DFT results

Sc1 Se2 (C2/m, no. 12) by r2SCAN → vibrational entropy (50 K) 12.6 J/(mol K), vibrational entropy (100 K) 38.1 J/(mol K), vibrational entropy (200 K) 79.2 J/(mol K), vibrational entropy (298 K) 106.5 J/(mol K), vibrational entropy (600 K) 157.5 J/(mol K), vibrational entropy (1000 K) 195.3 J/(mol K)
Cu1 Hg1 In1 Te3 (Cm, no. 8) by r2SCAN+rVV10 → vibrational entropy (50 K) 63.0 J/(mol K), vibrational entropy (100 K) 132.0 J/(mol K), vibrational entropy (200 K) 223.8 J/(mol K), vibrational entropy (298 K) 281.4 J/(mol K), vibrational entropy (600 K) 384.6 J/(mol K), vibrational entropy (1000 K) 460.8 J/(mol K)
O4 Ti1 V2 (Fd3̄m, no. 227) by r2SCAN+U → vibrational entropy (50 K) 3.5 J/(mol K), vibrational entropy (100 K) 21.0 J/(mol K), vibrational entropy (200 K) 70.7 J/(mol K), vibrational entropy (298 K) 118.3 J/(mol K), vibrational entropy (600 K) 222.6 J/(mol K), vibrational entropy (1000 K) 307.3 J/(mol K)
As3 Ca3 Ga1 (Pnma, no. 62) by r2SCAN → vibrational entropy (50 K) 23.1 J/(mol K), vibrational entropy (100 K) 81.2 J/(mol K), vibrational entropy (200 K) 177.8 J/(mol K), vibrational entropy (298 K) 242.2 J/(mol K), vibrational entropy (600 K) 361.2 J/(mol K), vibrational entropy (1000 K) 449.4 J/(mol K)
YAlIrO6 (P-31c) by r2SCAN → vibrational entropy (50 K) 9.0 J/(mol K), vibrational entropy (100 K) 34.2 J/(mol K), vibrational entropy (200 K) 95.4 J/(mol K), vibrational entropy (298 K) 152.1 J/(mol K), vibrational entropy (600 K) 283.5 J/(mol K), vibrational entropy (1000 K) 391.5 J/(mol K)
orthorhombic Ni₄Nb₂O₉ (Pbcn, no. 60) by r2SCAN+U → vibrational entropy (50 K) 10 J/(mol K), vibrational entropy (100 K) 54 J/(mol K), vibrational entropy (200 K) 170 J/(mol K), vibrational entropy (298 K) 273 J/(mol K), vibrational entropy (600 K) 498 J/(mol K), vibrational entropy (1000 K) 680 J/(mol K)
ordered ZnSe₀.₈S₀.₂ (R3m, no. 160) by r2SCAN → vibrational entropy (50 K) 8.6 J/(mol K), vibrational entropy (100 K) 24.6 J/(mol K), vibrational entropy (200 K) 51.2 J/(mol K), vibrational entropy (298 K) 69.4 J/(mol K), vibrational entropy (600 K) 103.2 J/(mol K), vibrational entropy (1000 K) 128.4 J/(mol K)
Cu1 La2 O12 Se4 (P2₁/c, no. 14) by r2SCAN → vibrational entropy (50 K) 51 J/(mol K), vibrational entropy (100 K) 146 J/(mol K), vibrational entropy (200 K) 315 J/(mol K), vibrational entropy (298 K) 448 J/(mol K), vibrational entropy (600 K) 732 J/(mol K), vibrational entropy (1000 K) 961 J/(mol K)
C1 N2 Rb2 (C2/m, no. 12) by r2SCAN → vibrational entropy (50 K) 26.5 J/(mol K), vibrational entropy (100 K) 66.0 J/(mol K), vibrational entropy (200 K) 122.0 J/(mol K), vibrational entropy (298 K) 159.0 J/(mol K), vibrational entropy (600 K) 231.0 J/(mol K), vibrational entropy (1000 K) 289.5 J/(mol K)
TiF4 (Pnma) by r2SCAN+rVV10 → vibrational entropy (50 K) 12.5 J/(mol K), vibrational entropy (100 K) 38.0 J/(mol K), vibrational entropy (200 K) 85.5 J/(mol K), vibrational entropy (298 K) 122.0 J/(mol K), vibrational entropy (600 K) 199.0 J/(mol K), vibrational entropy (1000 K) 260.0 J/(mol K); vs measured: standard entropy = 134 J/(mol K) (298.15 K)
NiAs-type MnSe (P63/mmc) by r2SCAN → vibrational entropy (50 K) 8.2 J/(mol K), vibrational entropy (100 K) 27.6 J/(mol K), vibrational entropy (200 K) 56.8 J/(mol K), vibrational entropy (298 K) 75.6 J/(mol K), vibrational entropy (600 K) 109.8 J/(mol K), vibrational entropy (1000 K) 135.2 J/(mol K); vs measured: MnSe (α): standard entropy = 90.8 J/(mol K) (298.15 K, third law, heat capacity extrapolated below 54 K, low-temperature calorimetry)
BaNi2(AsO4)2 (R-3) by r2SCAN+U → vibrational entropy (50 K) 21 J/(mol K), vibrational entropy (100 K) 72 J/(mol K), vibrational entropy (200 K) 176 J/(mol K), vibrational entropy (298 K) 263 J/(mol K), vibrational entropy (600 K) 454 J/(mol K), vibrational entropy (1000 K) 610 J/(mol K)
Na6 P4 W1 (P6₃mc, no. 186) by r2SCAN → vibrational entropy (50 K) 32 J/(mol K), vibrational entropy (100 K) 112 J/(mol K), vibrational entropy (200 K) 252 J/(mol K), vibrational entropy (298 K) 350 J/(mol K), vibrational entropy (600 K) 534 J/(mol K), vibrational entropy (1000 K) 672 J/(mol K)
Ba2 Ir1 Mn1 O6 (Fm3̄m, no. 225) by r2SCAN+U → vibrational entropy (50 K) 23 J/(mol K), vibrational entropy (100 K) 83 J/(mol K), vibrational entropy (200 K) 189 J/(mol K), vibrational entropy (298 K) 268 J/(mol K), vibrational entropy (600 K) 426 J/(mol K), vibrational entropy (1000 K) 550 J/(mol K)
B2 Ba1 La1 O6 (C2/c, no. 15) by r2SCAN → vibrational entropy (50 K) 29 J/(mol K), vibrational entropy (100 K) 81 J/(mol K), vibrational entropy (200 K) 169 J/(mol K), vibrational entropy (298 K) 234 J/(mol K), vibrational entropy (600 K) 374 J/(mol K), vibrational entropy (1000 K) 491 J/(mol K)
CaBi2S4 (Pnma) by r2SCAN+rVV10 → vibrational entropy (50 K) 35.7 J/(mol K), vibrational entropy (100 K) 94.5 J/(mol K), vibrational entropy (200 K) 188.3 J/(mol K), vibrational entropy (298 K) 252.7 J/(mol K), vibrational entropy (600 K) 371.0 J/(mol K), vibrational entropy (1000 K) 459.2 J/(mol K)
La4 O1 Se6 V1 (P6₃mc, no. 186) by r2SCAN → vibrational entropy (50 K) 64 J/(mol K), vibrational entropy (100 K) 176 J/(mol K), vibrational entropy (200 K) 346 J/(mol K), vibrational entropy (298 K) 456 J/(mol K), vibrational entropy (600 K) 660 J/(mol K), vibrational entropy (1000 K) 811 J/(mol K)
Au1 In1 Zr1 (F4̄3m, no. 216) by r2SCAN → vibrational entropy (50 K) 12.9 J/(mol K), vibrational entropy (100 K) 41.4 J/(mol K), vibrational entropy (200 K) 84.9 J/(mol K), vibrational entropy (298 K) 112.8 J/(mol K), vibrational entropy (600 K) 164.1 J/(mol K), vibrational entropy (1000 K) 202.2 J/(mol K)
SrCo2(AsO4)2 (P-1) by r2SCAN+U → vibrational entropy (50 K) 22 J/(mol K), vibrational entropy (100 K) 75 J/(mol K), vibrational entropy (200 K) 185 J/(mol K), vibrational entropy (298 K) 273 J/(mol K), vibrational entropy (600 K) 464 J/(mol K), vibrational entropy (1000 K) 620 J/(mol K)
BiRuS (P21/c) by r2SCAN → vibrational entropy (50 K) 8.1 J/(mol K), vibrational entropy (100 K) 27.6 J/(mol K), vibrational entropy (200 K) 63.6 J/(mol K), vibrational entropy (298 K) 89.4 J/(mol K), vibrational entropy (600 K) 139.2 J/(mol K), vibrational entropy (1000 K) 176.7 J/(mol K)
Ag2 Cd1 S2 Se2 Sn1 (C2, no. 5) by r2SCAN+rVV10 → vibrational entropy (50 K) 77.6 J/(mol K), vibrational entropy (100 K) 154.4 J/(mol K), vibrational entropy (200 K) 264.8 J/(mol K), vibrational entropy (298 K) 338.4 J/(mol K), vibrational entropy (600 K) 473.6 J/(mol K), vibrational entropy (1000 K) 574.4 J/(mol K)
Sr2TbRuO6 (P21/c) by r2SCAN → vibrational entropy (50 K) 18 J/(mol K), vibrational entropy (100 K) 66 J/(mol K), vibrational entropy (200 K) 160 J/(mol K), vibrational entropy (298 K) 234 J/(mol K), vibrational entropy (600 K) 390 J/(mol K), vibrational entropy (1000 K) 513 J/(mol K)
Mn2 Pt1 S6 (C2/m, no. 12) by r2SCAN+rVV10 → vibrational entropy (50 K) 15.3 J/(mol K), vibrational entropy (100 K) 55.8 J/(mol K), vibrational entropy (200 K) 148.5 J/(mol K), vibrational entropy (298 K) 222.3 J/(mol K), vibrational entropy (600 K) 368.1 J/(mol K), vibrational entropy (1000 K) 480.6 J/(mol K)
Al2 K2 O7 Sb2 (P3̄m1, no. 164) by r2SCAN → vibrational entropy (50 K) 36 J/(mol K), vibrational entropy (100 K) 104 J/(mol K), vibrational entropy (200 K) 220 J/(mol K), vibrational entropy (298 K) 309 J/(mol K), vibrational entropy (600 K) 500 J/(mol K), vibrational entropy (1000 K) 658 J/(mol K)